Calculated properties

DFT-r2SCAN run on Ca4O3 [P-3m1] finished: maximum local moment m_max = 0.05 μ_B, μ_0M_s = 0.00 T, Fermi-level spin polarization magnitude = 4 %
DFT-r2SCAN run on Ba2CuO2F [R-3m] finished: E above hull = 23 meV/atom, crystal binding energy relative to isolated atoms = 5.00 eV/atom, calculated density = 5.01 g/cc
r2SCAN+rVV10 run on amorphous zirconium yttrium oxide (Y/(Zr+Y) = 0.24) (remark: a learned potential made the glass; this method failed its lab check; its conductivities tend to be low) finished: thermal conductivity at 100 K from Allen-Feldman theory = 0.482 W/(m·K), thermal conductivity at 150 K from Allen-Feldman theory = 0.686 W/(m·K), thermal conductivity at 200 K from Allen-Feldman theory = 0.828 W/(m·K), thermal conductivity at 250 K from Allen-Feldman theory = 0.926 W/(m·K), thermal conductivity at 400 K from Allen-Feldman theory = 1.07 W/(m·K), thermal conductivity at 500 K from Allen-Feldman theory = 1.12 W/(m·K)
DFT-r2SCAN run on YRuGe [I4/mmm] finished: wavelength of the reflectance dip = 660 nm, reflectance at the dip minimum = 48 %
r2SCAN+rVV10 run on NaNbTe2 [P63/mmc] finished: E(VB) − E(VB−1) = 0.00 eV
r2SCAN+rVV10 with HSE06 band edges run on GaTe/ZrNI van der Waals heterostructure (remark: this method failed a lab check: barrier for holes) finished: valence band offset of ZrNI with respect to GaTe = 0.211 eV
DFT-r2SCAN run on La12SnSi5 [Immm] finished: average Bader volume per La atom = 29.4 Å3, average Bader volume per Sn atom = 47.7 Å3, average Bader volume per Si atom = 30.2 Å3
DFT-r2SCAN run on YAuO2 [R-3m] finished: volume per atom = 16.5 Å^3/atom
DFT-r2SCAN run on Ta2Ni3Pt2 [C2/m] finished: L* = 77, CIE a* = -1, CIELAB b* (+ yellow, − blue) = -3, C* (CIELAB color) = 3
r2SCAN+U run on Ba2EuNpO6 [P-1] finished: μ_0M_s = 0.032 T, DOS spin polarization at E_F = -4 %
DFT-r2SCAN run on CuInGa5 [P4/mmm] finished: magnitude of the In quadrupole coupling constant = 127 MHz, In NQR frequency ν_NQR (highest line) = 21.2 MHz
r2SCAN+rVV10 run on single-layer GaTe in contact with W(111) (remark: the sheet didn't stay whole) finished: work of separation without relaxation = 2.944 J/m², interface distance d = 1.844 Å, WF of the contact = 4.232 eV, ΔE_vac on adding the sheet = 0.376 eV
SevenNet-0 (machine-learned potential) run on TaNbNi [Ima2] finished: volume per atom = 15.8 Å^3/atom
DFT-r2SCAN run on Sc3Ru [Pnma] finished: electronic DOS at the Fermi energy = 0.68 per eV per atom
DFT-r2SCAN run on LaScPd2Sn2 [P-3m1] finished: 4d-projected electron count per Pd site in the occupied bands = 9.3, centroid of the occupied Pd 4d PDOS (E_F = 0) = -3.28 eV, 5s-projected electron count per Sn site in the occupied bands = 1.4, centroid of the occupied Sn 5s PDOS (E_F = 0) = -7.63 eV, 5p-projected electron count per Sn site in the occupied bands = 3.0, centroid of the occupied Sn 5p PDOS (E_F = 0) = -2.41 eV
HSE06+D3 run on tellurium(IV) oxide (TeO2) [Pmc21] finished: calculated E_gap = 4.38 eV; vs experiment: TeO2 (P41212): optical gap = 3.5 eV
DFT-r2SCAN run on VRh6Zn [P4/mmm] finished: reflectance at a wavelength of 450 nm = 75 %, reflectance at a wavelength of 550 nm = 76 %, reflectance at a wavelength of 633 nm = 75 %, reflectance at a wavelength of 650 nm = 74 %
DFT-r2SCAN run on Hf6NiRu5 [Immm] finished: average Bader volume per Hf atom = 13.1 Å3, average Bader volume per Ni atom = 16.4 Å3, average Bader volume per Ru atom = 21.2 Å3
DFT-r2SCAN run on Ca2ZrSi4O12 [P21/m] finished: √⟨u_a²⟩ of Si at 298 K = 0.074 Å, root mean square displacement (RMSD) of Si along the crystallographic b axis at 298 K = 0.069 Å, square root of the c-axis mean-square displacement (MSD) of Si at 298 K = 0.065 Å, √⟨u_a²⟩ of O at 298 K = 0.103 Å, root mean square displacement (RMSD) of O along the crystallographic b axis at 298 K = 0.103 Å, square root of the c-axis mean-square displacement (MSD) of O at 298 K = 0.104 Å
DFT-r2SCAN run on HfTa4C4As [P63/mmc] finished: volume per atom = 12.5 Å^3/atom
TPSS run on Hf4C2AsSe [P-6m2] finished: density of electronic states g(E) within roughly 0.2 eV on either side of the Fermi level = 0.322 states/eV per atom
DFT-r2SCAN run on RbAg(SO4)2 [P-1] finished: average Bader charge of Rb = 0.92 e, average Bader charge of Ag = 1.28 e, average Bader charge of S = 4.03 e, average Bader charge of O = -1.28 e
r2SCAN+rVV10 run on CuGa2AsTe2 [I-4m2] finished: mass-specific heat capacity at 300 K = 0.269 J g⁻¹ K⁻¹
PET-OMAD-S (machine-learned potential) run on Ta2WAl [Fm-3m] finished: E_form = -0.03 eV/atom
DFT (LDA) run on half-Heusler ZrCoBi, uniaxial strain ∥ [110]: +2% finished: calculated E_gap = 1.00 eV
DFT-HSE06 run on Mg2Cd3STe4 [R3m] finished: E_form = -0.81 eV/atom
DFT-r2SCAN run on Ti2Au3 [P4/nmm] finished: resistivity–mean free path product along the worst axis = 141 ×10⁻¹⁶ Ω m²
r2SCAN+rVV10 run on Ti2Te3 [P-1] finished: calculated E_gap = 0.00 eV
r2SCAN + SOC run on alpha-calcium zinc phosphate, p-type transport (remark: The holes are so heavy that they may hop rather than move in bands, which the calculation assumes) finished: Seebeck coefficient S at T = 900 K and doping concentration 1e+18 cm⁻³ = 803 μV/K, Seebeck coefficient S at T = 900 K and doping concentration 1e+19 cm⁻³ = 605 μV/K, Seebeck coefficient S at T = 900 K and doping concentration 1e+20 cm⁻³ = 407 μV/K, Seebeck coefficient S at T = 900 K and doping concentration 1e+21 cm⁻³ = 210 μV/K
DFT-r2SCAN run on RbLiMo3O10 [Pnma] finished: calculated E_gap = 3.09 eV
r2SCAN+rVV10 run on Sr2NBr(0001) covered by Ca3SiO(110) finished: work of separation (WoS) = 0.64 J/m², minimum distance across the interface d_min = 2.93 Å, interface dipole (ID) = -0.94 eV
DFT-r2SCAN run on KIrGe [P4/nmm] finished: E_form = -0.38 eV/atom